{"formula": "Pt2Pd2CoNi3", "sg": "C2/m", "xc": "r²SCAN", "average distance from Ni to its 12 nearest neighbors [Å]": 2.651, "average distance from Co to its 12 nearest neighbors [Å]": 2.651}